crystal	space group	functional	maximum distance from Si to its first-shell neighbors [Å]
C3H6Cl6Si3	P-1	r2SCAN+D3(BJ)	2.067